Simulation summary

We ran DFT-LDA on AgCd2InS4 (space group I-42m, No. 121) ((001) in-plane biaxial strain of -1.5%) (remark: without LO-TO splitting) and found that its maximum zone-center phonon frequency (no LO-TO splitting) is 321 1/cm.

We ran PBEsol+DMFT at 600 K with a fixed double counting on Ca9La3N18Ni3TaTi5 (space group Fmm2, No. 42) (double counting: fixed, bands: pbesol, kelvin: 600) and found that its share of the density of states projected onto magnetic ions at the poorer gap edge in dynamical mean-field theory (0 if there is no gap or a wide band sets it) is 0.00 %.

When MoNbO6Sr2 (space group P2_1/c, No. 14) is calculated with r2SCAN meta-GGA, the average on-site plus induced spin moment μ_s per Mo is 2.8 μB.

We ran r2SCAN with spin–orbit coupling on O6RhSr2Ta (space group I4/m, No. 87) (remark: The undoped crystal's own electrons and holes change the coefficient by 10 μV/K or more up to 10¹⁸ per cm³ at 900 K, and the second set's often at heavier doping and lower temperature too. Those values hang on the gap, and on giving electrons and holes the same relaxation time. r2SCAN usually makes a gap too narrow. HSE06 gives these bands a gap of 2.99 eV) and found that its intrinsic carrier concentration n_i at T = 900 K is 4.3e+16 cm^-3.

We ran r2SCAN meta-GGA on NdRhSi2 (space group Cmcm) and found that its formation enthalpy is -1.0 eV per atom.

We ran r2SCAN meta-GGA on dilute-limit Sb incorporation in Fe2Sc3Si3 (space group Cmcm, No. 63) (remark: it replaces Si) and found that its ΔH_sol at saturation is 0.38 eV and its solute relaxation volume is 8.7 Å³ per solute atom.

We ran DFT (PBEsol) on C3GeNb4 (space group P6_3/mmc, No. 194) and found that its atomic volume is 13 Å³/atom.

We ran r2SCAN+rVV10 on the MoS2(0001) [P6_3/mmc]/CuInSe2(110) [I-42d] interface and found that its interface separation energy is 0.242 J/m², its d_min (film–substrate) is 3.29 angstrom and its dipole potential step across the interface is 0.0285 eV.

We ran r2SCAN meta-GGA on GaNbTi (space group P6_3/mmc, No. 194) and found that its Ti 3d projected DOS at the Fermi level (states/eV per Ti atom) is 0.47, its Nb 4d projected DOS at the Fermi level (states/eV per Nb atom) is 0.59, its Ga 4s projected DOS at the Fermi level (states/eV per Ga atom) is 0.009 and its Ga 4p projected DOS at the Fermi level (states/eV per Ga atom) is 0.073.

We ran DFT (PBEsol) on V5Pd (space group Cmmm) and found that its wavenumber of the lowest-lying optical phonon at the Brillouin zone centre (negative if imaginary) is 141.3 1/cm.

We ran r2SCAN meta-GGA on BaCa2CuF8 (space group P-1, No. 2) and found that its m*_h (5° off [1−10]) is 44 m_0.

We ran r2SCAN+rVV10 with HSE06 band edges on P63/mmc GaS(0001) on R-3m RbTbS2(0001) (remark: 4f levels left out) and found that its valence band offset (GaS relative to RbTbS2) is -1.83 eV and its conduction band offset (GaS relative to RbTbS2) is -2.68 eV.

We ran r2SCAN meta-GGA on MnFe2Co3 (space group P4/mmm) and found that its Mn atomic magnetic moment μ(Mn) is 3.34 μB and its Fe atomic magnetic moment μ(Fe) is 3.00 μB.

When Ga4O7Sr (space group C2/c, No. 15) is calculated with r2SCAN meta-GGA (remark: without LO-TO splitting), the maximum zone-center phonon frequency (no LO-TO splitting) is 828 1/cm.

We ran r2SCAN+rVV10 on a random alloy of AgInTe1.8S0.2 (space group I-42d) and found that its atomic volume is 32 Å³/atom.

When Cd4HgSe6Zn (space group P3m1, No. 156) is calculated with r2SCAN meta-GGA, the VRH shear modulus G is 15.62 GPa, the VRH Young's modulus is 42.65 GPa, the elastic modulus C11 is 72.62 GPa, the elastic modulus C12 is 43.53 GPa and the elastic modulus C13 is 38.13 GPa.

We ran HSE06 with spin–orbit coupling on the interface of AlP with AlAs, coherently strained to (110)-oriented AlP and found that its conduction band offset (AlAs relative to AlP) is -0.038 eV, its valence band offset (AlP relative to AlAs) is -0.818 eV, its calculated band gap of AlP is 2.250 eV and its calculated band gap of AlAs is 1.394 eV.

We ran r2SCAN meta-GGA on Ba3In2Zn (space group P4/mmm, No. 123) and found that its direction-averaged Drude plasma frequency is 3.946 eV.

When FeNiTi2 (space group Fm-3m, No. 225) is calculated with r2SCAN meta-GGA, the net magnetic moment μ is 0.3 μ_B/atom.

When ZrRhPdGa (space group F-43m) is calculated with r2SCAN meta-GGA, the DOS at E_F is 0.66 per eV per atom.

When Ca2NPPb (space group P4/mmm, No. 123) is calculated with SevenNet-l3i5 (machine-learned potential), the wavenumber of the lowest-lying optical phonon at the Brillouin zone centre (negative if imaginary) is -136.4 1/cm.

When Ag3Mg4 (space group R-3, No. 148) is calculated with r2SCAN meta-GGA, the elastic shear modulus is 30.4 GPa, the Young's modulus is 78.9 GPa, the Poisson's ratio (μ) is 0.30, the crystallographic density D_x is 5.40 g/cc, the modulus of hydrostatic compression is 64.7 GPa and the elastic anisotropy (universal index) is 3.2.

We ran BEEF-vdW on an AsBa2NZn(010) slab (space group P2_1/m, No. 11) (6.2 Å thin film) (remark: doubtful: it includes the strain energy of another functional's geometry) and found that its surface formation energy is 0.8 J/m².

When Pb3Bi2Se2S4 (space group R-3m) is calculated with r2SCAN shifted to the HSE06 gap with spin–orbit coupling, the calculated energy difference ΔE (absorption onset minus band gap) is 0.23 eV, the direct absorption edge (α = 10 μm⁻¹) is 1.28 eV, the direct contribution to the absorption coefficient at 589 nm is 38 per μm and the photovoltaic efficiency limit of a 0.5 μm film from direct optical transitions is 6.2 %.

When HfLuN2 (space group I4_1/amd, No. 141) is calculated with r2SCAN meta-GGA, the net magnetic moment μ is 0.0 μ_B/atom.

When F_{Se} in CuKSe3Zr (space group Cmcm, No. 63) (frac. coords [0, 0.38, 0.55], Wyckoff symbol 8f) is calculated with r2SCAN with HSE06 band edges (remark: further charges may be stable), the number of unpaired spins in charge state +1 is 0.00 and the number of unpaired spins in charge state 0 is 1.

When In2MoO8Te (space group Cmmm, No. 65) is calculated with r2SCAN meta-GGA, the interband part of Im ε(ω) at a photon energy of 0.5 eV is 24, the interband part of Im ε(ω) at a photon energy of 0.75 eV is 7.8, the interband part of Im ε(ω) at a photon energy of 1 eV is 7.3, the interband part of Im ε(ω) at a photon energy of 1.25 eV is 4.5, the interband part of Im ε(ω) at a photon energy of 1.5 eV is 2.1 and the interband part of Im ε(ω) at a photon energy of 2 eV is 0.97.

We ran r2SCAN meta-GGA on CoGaIr2 (space group P4/mmm, No. 123) and found that its reflection dip wavelength λ_dip is 600 nm and its reflectance R(λ_dip) is 52 %.

When tetragonal H2Mg is calculated with DFT (PBEsol) (remark: doubtful), the mean linear expansion coefficient α at 300 K is 3.889 ppm/°C, the α_⊥c(300 K) is 2.140 ppm/°C, the c-axis coefficient of thermal expansion (CTE) at 300 K is 7.389 ppm/°C and the Grüneisen γ(300 K) is 0.297.

When AuCdGe8O42Si3Tb11 (space group P-3m1, No. 164) is calculated with r2SCAN meta-GGA (remark: 4f moments left out), the net magnetic moment μ is 0.0 μ_B/atom.

When Fe_{i} migration in O2Si (α-quartz, q=+2, unpaired electrons: 4) is calculated with RPA+ on HSE06's orbitals (remark: this method missed its lab check), the E_m along [0 0 1] is 0.09 eV.

When an ultrathin sheet of At2Pb (parallel-stacked bilayer with At directly above non-interfacial At) is calculated with r2SCAN+rVV10, the ionization energy is 6.0 eV.